Computed values

[r2SCAN+rVV10 with HSE06 band edges] Im-3m V(110) on Pmn21 Cu2CdGeS4(010) (remark: this method failed a lab check: a barrier's change between two metals on one substrate): electron barrier = 0.389 eV, hole barrier = 1.31 eV